Computed values

At the r²SCAN+U+rVV10 level, MnOCl2 (space group Immm, orthorhombic) shows a net moment of 0.00 μB/formula unit.

According to DFT (r2SCAN), Ba3LaLu2ScO9 (space group I4mm, tetragonal) has a net moment of 0.00 μB/formula unit.

At the DFT-PBE level, SrCuBi (space group P63/mmc) shows a magnetic moment of 0.00 μB/formula unit.

According to r²SCAN+U, Ca2Cu3O5 (space group Immm, orthorhombic) has a net magnetic moment of 0.00 μB per formula unit.

At the DFT (r2SCAN) level, BaNi2P8 (space group Fm-3m) shows a net moment of 0.00 μB per formula unit.

According to LAK, Fe7Pd (space group Im-3m) has a net moment of 20.36 μB per formula unit.

At the DFT-PBEsol level, Sc6GaS4 (space group Cmcm, orthorhombic) shows a total magnetic moment of 0.00 μB per formula unit.

According to DFT (r2SCAN), CaPdCd (space group Pnma) has a total magnetic moment of 0.00 μB/formula unit.

According to hybrid DFT (HSE06), Li2MgSiTe4 (space group I-42m, tetragonal) has a net moment of 0.00 μB per formula unit.

According to r²SCAN+rVV10, C14H32Gd2O28 (space group P-1, triclinic) has a net magnetic moment of 7.00 μB per formula unit.

At the DFT (r2SCAN) level, Fe4Co8Al3P (space group Pm-3m, cubic) shows a total magnetic moment of 22.00 μB per formula unit.

According to hybrid DFT (HSE06), Cd2Ge2As3P (space group C2, monoclinic) has a magnetic moment of 0.00 μB/formula unit.

At the DFT (r2SCAN) level, Sr3GdSn12O15N (space group P3) (remark: the magnetic order is undecided) shows a magnetic moment per formula unit of 7.00 μB.

At the LDA+U level, Sr3VMnO8 (space group R3m, rhombohedral) (remark: another spin order may be lower) shows a magnetic moment of 2.00 μB/formula unit.

According to DFT (r2SCAN), LuAgSe2 (space group P3m1, trigonal) has a net magnetic moment of 0.00 μB per formula unit.

According to hybrid DFT (HSE06), Mg2CeSi2 (space group P4/mmm, tetragonal) (remark: other calculations of this phase find no net moment) has a net moment of 1.04 μB/formula unit.